Simulation summary

According to DFT-r2SCAN, monoclinic Al₂CaSr₂P₄ in C2/m has a first-order pressure coefficient of the electronic gap of -52.8 meV/GPa, a computed volume deformation potential of the band gap a_V of 2.73 eV, a computed rate of change of the minimum vertical gap with the natural logarithm of volume of 2.60 eV and a bulk modulus under hydrostatic loading of 51.8 GPa. At the DFT-r2SCAN level, orthorhombic W₃Ti in Immm shows a DOS at the Fermi level of 0.74 per eV per atom. At the r²SCAN+rVV10 level, orthorhombic YNaCs₂Sb₂ in Ibam shows an average Cs vibrational frequency ω_av of 49 1/cm, an average Na vibrational frequency ω_av of 141 1/cm, an average Y vibrational frequency ω_av of 139 1/cm and an average Sb vibrational frequency ω_av of 90 1/cm. At the DFT-r2SCAN level, RbNdTa2O7 in P4/mmm (remark: has imaginary modes; without LO-TO splitting) shows a highest Γ-point phonon frequency of 927 1/cm. According to DFT-r2SCAN, monoclinic Co₂V₃ in C2/c has a lattice constant a of 8.809 Å, a lattice constant b of 4.418 Å, a c-axis length of 6.543 Å, a volumetric mass density of 7.542 g/cm3, a mean NN distance of 2.350 Å and a β (conventional cell) of 110.6 °. At the isotropic Eliashberg theory in r²SCAN level, ScTiN2 in I41/amd (spin-orbit: if heavy) shows a r2SCAN-based isotropic Migdal–Eliashberg critical temperature corrected for spin-orbit interaction where applicable of 4.9 K. According to DFT-r2SCAN, tetragonal Ni₂Ti₅Ge in I4/mcm has an Im ε_inter at ħω = 0.5 eV of 77, an Im ε_inter at ħω = 0.75 eV of 55, an Im ε_inter at ħω = 1 eV of 54, an Im ε_inter at ħω = 1.25 eV of 34, an Im ε_inter at ħω = 1.5 eV of 22 and an Im ε_inter at ħω = 2 eV of 19. At the DFT-r2SCAN level, a (001)-oriented surface of monoclinic Al₆CoFe₅ in P2/m (terminated by FeCoAl₂ over 2 Al) shows a vacuum work function of 4.55 eV. According to DFT-r2SCAN, orthorhombic AuMgO₂ in Cmmm (absolute temperature 300 K) has a phonon thermal conductivity of 15 W/m·K, a k_L (no isotope scattering) of 15 W/m·K, a lattice thermal conductivity of a polycrystal with 100 nm grains of 9.3 W/m·K, a lattice thermal diffusivity (D_lat) of 5.6 mm²/s, a volumetric heat capacity at constant volume of 2.75 MJ/(m³ K) and a specific-heat-weighted anharmonic phonon linewidth in percent of frequency of 2.8. At the DFT-r2SCAN level, monoclinic PuCr₂Li₃S₆ in C2/m shows an enthalpy of formation of -1.46 eV per atom. According to DFT-HSE06, trigonal IrHgRbCl₆ in P312 has a computed smallest valence-to-conduction band separation at the same k-point of 3.57 eV, a computed band gap including spin-orbit coupling of 3.13 eV and a computed direct band gap with SOC of 3.32 eV. At the DFT-r2SCAN level, orthorhombic Au₂GeBi in Pmmn shows an unscreened plasma frequency of 6.43 eV, an rms Fermi velocity ⟨v_F²⟩^(1/2) of 10.1 ×10⁵ m/s, an interconnect figure of merit ρλ of 12.6 ×10⁻¹⁶ Ω m², a lowest plasma frequency ω_p of 6.01 eV, a maximum plasma frequency of 6.95 eV and a product of bulk resistivity and mean free path (ρ_0λ) along the optimal axis of 10.9 ×10⁻¹⁶ Ω m². At the DFT-PBEsol level, CaZn4Se4Te in Imm2 shows a frequency of the lowest Γ-point optical mode (negative values denote imaginary frequencies) of 23.32 1/cm. According to r²SCAN with HSE06 band edges, a missing silver atom in orthorhombic BiAg₂O₃ in Pnn2 (Wyckoff 4c, x = 0.03, y = 0.25, z = 0, at equilibrium with the competing phases the host would decompose into) has a defect formation energy at the valence band maximum (q = +1) of 2.09 eV, a defect formation energy at the valence band maximum (q = 0) of 1.36 eV and a defect formation energy at the valence band maximum (q = -1) of 1.40 eV. According to DFT-HSE06, a (010)-oriented surface of 6H-perovskite CaBa₃Sb₂O₉ (terminated by Ba₂O₂ (out of Ba₂Sb₂O₂) over 2 O, 2 Sb (out of Ba₂Sb₂O₂) and 4 O, from the bulk band edges) has a surface ionization potential of 5.64 eV. According to r²SCAN+rVV10, a-Sb₄₃Se₂₅Te₂₁Ge₁₁ (remark: a learned potential made the glass) has a harmonic lattice specific heat C_V at 500 K of 0.231 J/(g K) and a harmonic lattice specific heat C_V at 600 K of 0.232 J/(g K). At the r²SCAN+rVV10 level, monoclinic SnIn₄Se₇ in Pc shows a VB1–VB2 splitting of 0.00 eV. At the DFT-r2SCAN level, triclinic AgYNa₂I₂Br₄ in P1 shows an atomic volume of 33.5 Å^3/atom. According to DFT-r2SCAN, the (110) surface of CuIn2Sn2 in C2/c (11.2 Å film) (remark: doubtful) has a N(E) within ~0.2 eV of E_F of 0.374 states/eV per atom. At the Boltzmann equation in r²SCAN+U level, monoclinic FeO in C2/c shows a relative contribution of phonon coherences to the lattice thermal conductivity at room temperature (BTE, r2SCAN+U) of 3.47 % and an average phonon linewidth-to-frequency ratio at room temperature from the Boltzmann transport equation with r2SCAN+U of 3.44 %. At the DFT-r2SCAN level, rhombohedral Pt₃PdSe₈ in R-3 shows an atomic volume of 19.8 Å^3/atom. At the DFT-r2SCAN level, omega-Zr in P6/mmm (absolute temperature 300 K) shows a cubic-to-harmonic force ratio in percent at classical thermal displacements of 13, a 4ph percentage of the scattering rate of heat-carrying modes of 8 and a coherence contribution to lattice thermal conductivity in percent of 1. At the r²SCAN+SOC level, orthorhombic GeB₂S₄ in Cccm shows a band gap E_g including spin-orbit coupling (r2SCAN) of 2.01 eV. According to r²SCAN shifted to the HSE06 gap, orthorhombic Sn₂BaF₁₁ in Cmmm has a static index of refraction (electronic only) of 1.38, an ε_∞ of 1.90, an optical constant n at 589 nm of 1.39, an optical birefringence (λ → ∞) of 0.049, an optical birefringence at 589 nm of 0.055 and a constringence of 66.